DFT results

Compound; Symmetry; Method; Volume of the conventional unit cell (Z = 4) [Å³]; Volume per atom [Å³]
ScZnAlO4; Imma; BEEF-vdW; 310.3; 11.08